AlBr₃ [No. 14] by DFT-PBEsol (remark: it relaxed far from the starting structure) -> cell volume 628.8 Å³, number of formula units Z 4